Sc₂Fe₂Ba₃As₂O₅ in I4/mmm, no. 139 by r2SCAN => net magnetic moment 0.00 μB per atom
Sc2SnO4 in P21/c by r²SCAN+rVV10 => net magnetic moment 0.00 μB per atom
Li3CoO4 in Cmmm, on the lattice of Li3IrO4 by HSE06 => net magnetic moment 0.25 μB per atom
Co₃Fe₄ in I4/mmm, no. 139 by r2SCAN => net magnetic moment 2.40 μB per atom